According to r2SCAN, Ca₂Mg₃Ga (space group No. 166) has an energy width ΔE of the hyperbolic window of 0.00 eV and an average interband dielectric loss factor ε″ over the 800–2500 nm band of 37.
At the HSE06 level, Fr₂LiMoF₆ (space group No. 225) shows a maximum absolute local magnetic moment on Mo (atomic-sphere integration) of 1.78 μ_B.
According to r2SCAN+rVV10, Tl₃AcU₂Te₆ (space group No. 12) has an energy offset ΔE to the next same-spin valence band of 0.00 eV.
At the r2SCAN+rVV10 level, K₂NaScBr₆ (space group No. 14) shows an E_above_hull of 0.0 meV/atom, an atomisation energy per atom of 3.57 eV/atom and a calculated density of 3.42 g/cc.
At the r2SCAN+rVV10 level, amorphous Hf50W27Ba23 oxide (remark: a learned potential made the glass; this method failed its lab check; its conductivities tend to be low) shows an AF thermal conductivity at 300 K of 0.514 W/mK and a 300 K thermal diffusivity of 0.246 mm²/s.
At the r2SCAN+rVV10 with HSE06 band edges level, F-43m InP(111)B on R-3c Al2O3(0001) shows a valence band discontinuity ΔE_v (positive if higher in InP) of 2.38 eV and a conduction band discontinuity ΔE_c (positive if higher in InP) of -4.44 eV.
At the r2SCAN level, Zn₁₃Al₃ (space group No. 38) shows an enthalpy of formation of 0.05 eV/atom.
At the HSE06 + SOC level, electrons in BaCa(CO3)2 (space group P21/m) shows a Seebeck coefficient at 300 K and a carrier concentration of 1e+18 cm⁻³ of -629 μV K⁻¹, a Seebeck coefficient at 300 K and a carrier concentration of 1e+19 cm⁻³ of -431 μV K⁻¹, a Seebeck coefficient at 300 K and a carrier concentration of 1e+20 cm⁻³ of -238 μV K⁻¹ and a Seebeck coefficient at 300 K and a carrier concentration of 1e+21 cm⁻³ of -77 μV K⁻¹.
At the r2SCAN level, Ti₆TaMo₂ (space group No. 12) shows a ħω_p (intraband, unscreened) of 3.62 eV, a lowest of the three principal unscreened plasma energies of 2.59 eV, a lowest plasmon energy ħω_pl of 14.45 eV, a −ε_1/ε_2 at 633 nm of 0.07, a solar absorptance of an opaque sample of 39 % and a light transmittance τ_v of a 10 nm layer of 22 %.
According to r2SCAN+U, EuCu(CO₃)₂ (space group No. 15) has a magnetic moment at the Eu site of 6.33 μ_B and a magnetic moment at the Cu site of -0.30 μ_B.
According to r2SCAN, hexagonal Al₄SiC₄ (at 600 kelvin) has a κ_L along a of 14 W/mK, a lattice thermal conductivity along the b axis of 14 W/mK and a lattice thermal conductivity along the c axis of 8.8 W/mK.
At the r2SCAN+rVV10 level, TiAlN₂(001) [rock salt (100)] grown on tetragonal BaTiO₃(100) (remark: this method failed a lab check: work of separation) shows a work of separation W_sep of 4.14 J/m².
According to a photovoltaic cell's simulation (drift-diffusion, with HSE06's gap and AMSET on r2SCAN's bands), Ag3SbTe3 (space group R-3) has a η_cell under solar irradiation of 6.01 %, a fill factor (FF) under sunlight of 57 %, a short-circuit current per unit incident power under solar illumination of 422 mA/W and a V_oc under sunlight of 0.25 V.
According to r2SCAN+U, La₃NiAl₂O₉ (space group No. 164) has a n(La 5d) per atom summed over filled states of 1.1, a lanthanum 5d band centre (filled states only, Fermi level at zero) of -3.43 eV, a n(La 4f) per atom summed over filled states of 0.2, a lanthanum 4f band centre (filled states only, Fermi level at zero) of -2.41 eV, a n(Ni 3d) per atom summed over filled states of 8.0 and a nickel 3d band centre (filled states only, Fermi level at zero) of -3.67 eV.
At the r2SCAN, with independent particles level, ZrSi2-type hafnium digermanide shows an extinction coefficient k of the film at 365 nm of 3.05 and a refractive index n of the film at 365 nm of 3.12.
At the r2SCAN+rVV10 with HSE06 band edges level, Pm-3n Nb3Sn(100) on P43212 ZnP2(001) (remark: this method failed a lab check: a barrier's change between two metals on one substrate) shows an n-type Schottky barrier of 1.01 eV and a p-type Schottky barrier of 1.11 eV.